At the TM level, FeSe (P63/mmc) (remark: not the ground state) shows a conventional cell volume of 62.95 Å³, a number of atoms in the cell of 4 and a volume per atom of 15.74 Å³.